- In₂PtNiBa (P4/nmm): r²SCAN Fermi-level density of states 0.58 per eV per atom
- ReOBr₄ (I4/m): r²SCAN+rVV10 Fermi-level density of states 0.35 per eV per atom
- Ga₂Pd₃Sc (P6₃/mmc): r²SCAN Fermi-level density of states 0.39 per eV per atom
- NbTaSi₂As₂ (P4mm): r²SCAN Fermi-level density of states 0.22 per eV per atom